Simulation summary

DFT (r2SCAN) predicts that hexagonal ScRuGe (P-62m) has a volume of the unit cell of 144.9 Å³ and a number of formula units Z of 3. DFT (r2SCAN) gives orthorhombic Zr<sub>2</sub>TiO<sub>6</sub> (Pbcn) a volume of the unit cell (36 atoms) of 393.5 Å³ and a volume per atom of 10.93 Å³. DFT-PBEsol gives tetragonal Tl<sub>2</sub>PbF<sub>2</sub>I<sub>4</sub> (I4/mmm) a volume of the unit cell of 556.2 Å³ and a number of atoms in the cell of 18. hybrid DFT (HSE06) gives CuCoP (P4/nmm) a volume of the unit cell (Z = 2) of 72.19 Å³ and a volume per atom of 12.03 Å³. DFT (r2SCAN) gives hexagonal AuCd<sub>5</sub> (P-62m) a volume of the unit cell of 120.8 Å³, a number of formula units Z of 1 and a volume per atom of 20.13 Å³. r²SCAN+rVV10 gives trigonal CoC<sub>4</sub> (P-3m1) a volume of the unit cell of 39.20 Å³ and a number of atoms in the cell of 5. hybrid DFT (HSE06) gives orthorhombic Sr<sub>2</sub>Al<sub>2</sub>O<sub>5</sub> (Ima2) a volume of the unit cell (36 atoms) of 446.0 Å³. PET-OMat-S (machine-learned potential) predicts that tetragonal ZnCd<sub>3</sub>S<sub>4</sub> (I-42m) has a volume of the unit cell of 392.3 Å³, a number of atoms in the cell of 16 and a volume per atom of 24.52 Å³. SCAN predicts that cubic CoHf<sub>2</sub> (Fm-3m) has a volume of the unit cell of 224.4 Å³ and a number of atoms in the cell of 12. LAK gives tetragonal Ta<sub>2</sub>W<sub>2</sub>Ru (I4/mmm) a volume of the unit cell (Z = 2) of 167.3 Å³ and a volume per atom of 16.73 Å³. DFT (r2SCAN) predicts that ZrMo2C (I4/mmm) has a volume of the unit cell of 118.3 Å³, a number of formula units Z of 2 and a volume per atom of 14.79 Å³. DFT (r2SCAN) predicts that IrPt (R-3m) has a volume of the unit cell (hexagonal axes) of 88.74 Å³ and a number of formula units Z of 3. DFT-PBEsol predicts that RbAgS (P-6m2) has a volume of the unit cell (3 atoms) of 78.61 Å³. DFT (r2SCAN) predicts that orthorhombic Fe<sub>5</sub>Ga (Cmmm) has a volume of the unit cell (Z = 2) of 145.3 Å³. DFT (r2SCAN) predicts that orthorhombic Ba<sub>4</sub>Ga<sub>3</sub>Si (Pmm2) has a volume of the unit cell (Z = 1) of 278.7 Å³. DFT-PBEsol predicts that tetragonal BaSr<sub>2</sub>Lu<sub>2</sub>O<sub>6</sub> (I4/mmm) has a volume of the unit cell (22 atoms) of 369.1 Å³. rev-vdW-DF2 predicts that InBiS (C2/m) has a volume of the unit cell of 355.9 Å³ and a number of formula units Z of 4. r²SCANh gives tetragonal Na<sub>4</sub>CoO<sub>4</sub> (P-42<sub>1</sub>c) a volume of the unit cell of 229.1 Å³ and a number of formula units Z of 2. vdW-DF-cx predicts that trigonal W<sub>2</sub>Zr<sub>2</sub>S<sub>3</sub>Se<sub>5</sub> (P3m1) has a volume of the unit cell of 258.2 Å³ and a number of formula units Z of 1. DFT-PBE predicts that monoclinic GeSiN<sub>2</sub>O (Cm) has a volume of the unit cell (20 atoms) of 261.8 Å³ and a volume per atom of 13.09 Å³. DFT-PBEsol gives tetragonal RaCr<sub>2</sub>Bi<sub>2</sub> (I4/mmm) a volume of the unit cell of 281.0 Å³, a number of formula units Z of 2 and a volume per atom of 28.10 Å³. SCAN gives δ-hafnium nitride a volume of the unit cell of 91.60 Å³ and a number of formula units Z of 4. DFT (r2SCAN) predicts that monoclinic Pd<sub>2</sub>WO<sub>4</sub> (C2/c) has a volume of the unit cell of 351.7 Å³ and a number of atoms in the cell of 28. DFT-PBEsol gives orthorhombic HfZrTi<sub>2</sub>O<sub>8</sub> (Pmm2) a volume of the unit cell of 119.2 Å³ and a number of formula units Z of 1.